DFT results

Ga3 Se4 (Cc)
functional: r2SCAN+rVV10
unit cell volume (56 atoms): 1404 Å³

Au2 Ga2 Mg1 Sr1 (C2/m)
functional: DFT (PBEsol)
unit cell volume (Z = 2): 253.6 Å³